crystal  symmetry  theory  result
Mn5O12V4  C2/c  r2SCAN+rVV10  total spin moment 31.00 μB/formula unit
Hf2PdBi2  I4/mmm  DFT-r2SCAN  total magnetic moment per formula unit 0.00 μB
LuMnNi4  F-43m  DFT-r2SCAN  total magnetic moment 5.63 μB per formula unit
C2Ga2MnMo3  P3m1  DFT-PBEsol  magnetic moment 1.67 μB per formula unit
IrNb6Ti12  R-3  DFT-r2SCAN  total magnetic moment 0.00 μB/formula unit
Fe2Ni9Sn  P4/mmm  DFT-r2SCAN  total spin moment 11.38 μB per formula unit
B18Nb4Pt6Ti5  P-3m1  DFT-r2SCAN  net moment 0.00 μB/formula unit
ilmenite-type manganese metagermanate  R-3  r2SCAN+U  magnetic moment per formula unit 0.00 μB